When RBBF (RbBe2(BO3)F2) in R32, no. 155 (at 300 K) is calculated with r²SCAN, the median group velocity v_g of the heat carriers in the direction of maximum thermal conductivity is 3.0 km/s and the median phonon lifetime (heat-carrying modes, κ_max direction) is 1.1 ps. When CsTbZnSe3 in Cmcm (at 300 K) is calculated with r2SCAN+rVV10, the median heat-carrier speed in the least thermally conductive direction is 0.99 km/s and the median lifetime of heat-carrying phonons along the direction of lowest thermal conductivity is 15 ps. We ran r²SCAN on BiCuS in P1, no. 1 (at 300 K) and found that its median group velocity v_g of the heat carriers in the direction of maximum thermal conductivity is 1.2 km/s and its median phonon lifetime (heat-carrying modes, κ_max direction) is 3.1 ps. We ran r²SCAN on sodium disilicate (Na2Si2O5) in P21/c, no. 14 (at 300 K) and found that its median heat-carrier speed in the least thermally conductive direction is 2.1 km/s and its median lifetime of heat-carrying phonons along the direction of lowest thermal conductivity is 8.2 ps. We ran r²SCAN on Ag3F8 in P21/c, no. 14 (at 300 K) and found that its median group velocity v_g of the heat carriers in the direction of maximum thermal conductivity is 1.3 km/s and its median phonon lifetime (heat-carrying modes, κ_max direction) is 3.4 ps. When K2O19Si8Zn2 in C2, no. 5 (at 300 K) is calculated with r²SCAN, the median heat-carrier speed is 1.8 km/s. We ran r2SCAN+rVV10 on alpha-GeSe in Pnma (at 300 K) and found that its median heat-carrier speed in the least thermally conductive direction is 1.1 km/s and its median lifetime of heat-carrying phonons along the direction of lowest thermal conductivity is 21 ps. When MoTeS in R3m (at 600 K) is calculated with r2SCAN+rVV10, the median heat-carrier speed in the least thermally conductive direction is 1.5 km/s and the median lifetime of heat-carrying phonons along the direction of lowest thermal conductivity is 47 ps.